First-principles data

BaCa3F8 in Pm-3m / DFT (r2SCAN) / electron effective mass m*: 0.61 m_0
Te2Se in R3m / r2SCAN+rVV10 and r2SCAN / largest thickness-shear coupling k²: 3.2 % / maximum effective transverse piezoelectric coefficient e31,f: 1.31 C/m² / highest figure of merit for piezoelectric energy harvesting: 1.5 GPa
Ca2Mg3Rh2 in C2/m / DFT (r2SCAN) / shear modulus of elasticity: 27.0 GPa / elastic modulus: 69.5 GPa / Poisson ratio (ν): 0.29 / density ρ: 3.91 g/cc / inverse volume compressibility: 54.2 GPa / AU: 0.64
CaThP2 in R-3m / r2SCAN+rVV10 / theoretical spin-orbit-corrected direct band-gap energy: 0.91 eV
GeTiO3 in Pm-3m / mBJ / harmonic mean of the directional hole effective masses: 0.514 m_0 / median optical transition energy E_med: 5.579 eV
MgPtSi in Pnma, Sn_Si center, 1 out of 16 / r2SCAN+D3(BJ)+SOC / near-Fermi-level density of states (DOS, window half-width ≈ 0.4 eV): 0.283 states/eV per atom
glassy Sb15Se70Si15 / r2SCAN with HSE06's shift (remark: a learned potential made the glass; this method failed a lab check: Tauc gap, between like materials) / theoretical Tauc gap: 1.788 eV
La3CoAlS7 in P63 / DFT (r2SCAN) / minimum aluminum–sulfur bond distance d_min: 2.22 Å / minimum cobalt–sulfur bond distance d_min: 2.46 Å / minimum lanthanum–sulfur bond distance d_min: 2.89 Å
Sc4CTe2S in P2/m / hybrid DFT (HSE06) / theoretical band-gap energy: 0.00 eV
ThRuSi3 in I4mm / DFT (r2SCAN) / interband contribution to ε2 at 3 eV: 18 / interband contribution to ε2 at 5 eV: 13
VCoB in Pmma / DFT (r2SCAN) / net magnetic moment μ: 0.51 μ_B/atom
HgBeS2 in Pmn21 / DFT (r2SCAN) / energy above the ground-state hull: 84 meV per atom / E_coh per atom: 3.19 eV atom⁻¹ / density ρ: 5.90 g/cc / spin-orbit-corrected formation energy per atom: -0.656 eV atom⁻¹
Ag2AuBi in Cmcm / DFT (r2SCAN) / real part of the relative permittivity at 633 nm: -12 / imaginary part of the dielectric constant at a wavelength of 633 nm: 27
Pa-3 PtP2(100)/P-43m Cu3NbS4(100) heterointerface / r2SCAN+rVV10 with HSE06 band edges / Ec(film) - Ec(substrate): -0.40 eV
Li5Hf2F13 in C2/m / DFT (r2SCAN) / theoretical band-gap energy: 7.72 eV
4H-SiC/Si0.6Hf0.4O1.71N0.19 interface / r2SCAN with hybrid band edges (remark: a learned potential made the glass) / Ev(semiconductor) - Ev(insulator): 2.419 eV
CuGa2AsTe2 in Cm / r2SCAN+rVV10 / heat of formation: -0.32 eV atom⁻¹
Cs2EuSnCl6 in Fm-3m, 119Sn Mössbauer resonance / r2SCAN+rVV10 / chemical isomer shift of tin relative to SnO2 or CaSnO3: 4.41 mm/s / nuclear quadrupole splitting of Sn: 0.00 mm/s
MgMnAsO6 in P-31c / r2SCAN+U / unscreened plasma frequency: 1.47 eV / rms Fermi velocity ⟨v_F²⟩^(1/2): 1.53 ×10⁵ m/s / ρ0λ product: 38.8 ×10⁻¹⁶ Ω m² / minimum plasma frequency: 0.92 eV / maximum plasma frequency: 2.19 eV / resistivity–mean free path product along the best axis: 18.3 ×10⁻¹⁶ Ω m²
Mn2TiO6 in P-31m / hybrid DFT (HSE06) / theoretical minimum direct energy gap: 3.00 eV
Sc16O15 in R-3m / DFT (r2SCAN) / average Bader volume per Sc atom: 10.5 Å3 / average Bader volume per O atom: 12.3 Å3
BeCdSe2 in I-42d / SOGGA / harmonic mean of the directional hole effective masses: 0.347 m_0 / arithmetic mean of the Voigt and Reuss shear moduli: 28.59 GPa / VRH Young's modulus: 74.89 GPa / C11: 96.82 GPa / C12: 54.73 GPa
Y5Ru2Bi in I4/mcm, 99Ru Mössbauer resonance / DFT (r2SCAN) / isomer shift at Ru nuclei with respect to a metallic Ru absorber: 0.19 mm/s / eQV_zz(Ru): -0.49 mm/s / Ru-site Vzz: -6.30 ×10²¹ V/m² / asymmetry parameter of the electric field gradient at Ru: 0.49
CuHg2GaS4 in I-4, Cu_Hg center, 2b (0, 0, 0.5) / DD-RSH-CAM / E(0/-) - E_VBM: 1.00 eV / E_CBM - E(0/-): 0.27 eV
CaSn2O3 in Pnma / HSE06+D3 / theoretical band-gap energy: 1.98 eV
Ca3MgTe2Br4 in R3m, gap: HSE06, wavelength: 193, period: 100, width: 30, height: 150 / r2SCAN+rVV10 with the gap of HSE06, with independent particles / optical constant n of the film at a wavelength of 193 nm: 2.24 / k (film, λ = 193 nm): 1.39
Ca10Pt7Si3 in P63/mcm / DFT (r2SCAN) / real part of the relative permittivity at 633 nm: -8.1 / imaginary part of the dielectric constant at a wavelength of 633 nm: 16
Ba4SbPO in I4mm / r2SCAN and r2SCAN+rVV10 / refractive index for light polarized perpendicular to the c axis: 2.766 / refractive index nc (E ∥ c): 2.716
La8CoRh2Au in P2/m / DFT (r2SCAN) / mean Bader effective charge QB of La: 1.02 e / mean Bader effective charge QB of Co: -1.86 e / mean Bader effective charge QB of Rh: -2.12 e / mean Bader effective charge QB of Au: -2.08 e
PmRhTe in F-43m / DFT (r2SCAN) / density of states effective mass for electrons: 1.5 m_0 / electron effective density of states (Nc) at 300 K: 4.5e+19 per cm³ / energy distance from the lowest conduction band to the next: 0.26 eV / hole effective mass mp*: 0.26 m_0 / density of states effective mass of holes: 0.84 m_0 / hole effective density of states (Nv) at 300 K: 1.9e+19 per cm³
Ta4CSe5 in C2/m / DFT (r2SCAN) / worst-axis resistivity scaling figure of merit ρ0 × λ: 143 ×10⁻¹⁶ Ω m²
TaGe in P213 / PBEsol + spin-orbit coupling / λe-ph: 0.32 / partial λ of the lowest three phonon branches relative to λ_tot: 24 % / superconducting Tc: 0.00 K / anisotropic superconducting transition temperature: 0.00 K / γ (with electron-phonon mass enhancement): 2.1 mJ/(K² mol of formula units) / N(EF) for both spins: 0.34 per eV per atom